Calculated properties

LaRhPH (I4₁md, No. 109) | r2SCAN meta-GGA | ΔHf: -1.10 eV per atom
K2LiAlH6 (P63mc) | r2SCAN meta-GGA | ΔHf: -0.37 eV per atom
thorium oxide selenide (P4/nmm, No. 129) | r2SCAN meta-GGA | ΔHf: -3.23 eV per atom
LiIrSi₄ (I4/mcm, No. 140) | r2SCAN meta-GGA | ΔHf: -0.34 eV per atom
Ti2NbSn (Fm-3m) | r2SCAN meta-GGA | ΔHf: -0.29 eV per atom
Ca₂Ag₂Pb (Immm, No. 71) | r2SCAN meta-GGA | ΔHf: -0.42 eV per atom
Li₄SrN₂ (I4₁/amd, No. 141) | r2SCAN+rVV10 | ΔHf: -0.55 eV per atom
Ta₂MoN₃ (P6̄, No. 174) | MACE-MPA-0 (machine-learned potential) | ΔHf: -0.74 eV per atom
PtGaSi (Pnma, No. 62) | GGA-PBE | ΔHf: -0.53 eV per atom
Ca2La2GaBr5 (C2/m) | rev-vdW-DF2 | ΔHf: -1.60 eV per atom
Y₈B₉F₈ (Amm2, No. 38) | r2SCAN+rVV10 | ΔHf: -2.25 eV per atom
BiAsPoSe₂ (P2₁/c, No. 14) | r2SCAN+rVV10 | ΔHf: -0.16 eV per atom
MgCoBO₄ (Imma, No. 74) | r2SCAN+U | ΔHf: -2.09 eV per atom
L12 NbIr₃ | r2SCAN meta-GGA | ΔHf: -0.67 eV per atom
CaMg3O4 (Pm-3m) | r2SCAN meta-GGA | ΔHf: -2.93 eV per atom
Yb₃Cu₂Te₄ (F4̄3m, No. 216) | r2SCAN+rVV10 | ΔHf: -1.23 eV per atom